Calculated properties

Compound	Symmetry	Case	Method	Remark	Highest-frequency Γ mode without LO–TO splitting [cm^-1]
YTiF6	Fm-3m	-	SevenNet-l3i5 (machine-learned potential)	without LO-TO splitting	621
P2S7	P2_1/c	-	r2SCAN+rVV10	without LO-TO splitting	706
FeCo3Ni8	P-31m	-	PET-OMat-S (machine-learned potential)	without LO-TO splitting	287
FeCuB2	Imm2	-	DFT-r2SCAN	without LO-TO splitting	891
InAl2Sb3	I-4m2	-	DFT-PBEsol	without LO-TO splitting	323
PtP2	C2/c	-	DFT-r2SCAN	without LO-TO splitting	486
NiAgAl2	Fm-3m	-	HSE12s	without LO-TO splitting	273
Ti2PtCuAl2	P-6m2	-	EAM (force field)	without LO-TO splitting	318
Cu3In2	P-3m1	-	SevenNet-0 (machine-learned potential)	without LO-TO splitting	192
hexagonal YFeO3	P6_3/mmc	-	r2SCAN+U	without LO-TO splitting	719
MgZnSi2P4	I-4	-	HSEsol	without LO-TO splitting	501
C6H16ClN	P31c	-	r2SCAN+D3(BJ)	without LO-TO splitting	3128
Nb2GaC MAX phase	P6_3/mmc	(0001)-plane biaxial strain: +1.5%	DFT-PBEsol	without LO-TO splitting	641
Sr2GeO4	I4/mmm	-	DFT-r2SCAN	without LO-TO splitting	613
CaTiGeO5	C2/c	-	DFT-r2SCAN	has imaginary modes; without LO-TO splitting	882
Y2Ag3ScS6	C2/m	-	DFT-r2SCAN	has imaginary modes; without LO-TO splitting	329